Na3BiO4 (I-42m); PBE; unit cell volume 282.2 Å³; number of formula units Z 2
K2HgS2 (Pbcm); r²SCAN+rVV10; unit-cell volume (Z = 4) 594.4 Å³; volume per atom 29.72 Å³
Ni2Pd2SbAs (P4mm); SevenNet-l3i5 (machine-learned potential); unit cell volume 92.53 Å³; number of formula units Z 1
SiGe4C (Cm); SevenNet-l3i5 (machine-learned potential) (remark: doubtful: it relaxed to a cell whose proportions differ from the given one's by over 8%); volume of the unit cell (12 atoms) 223.4 Å³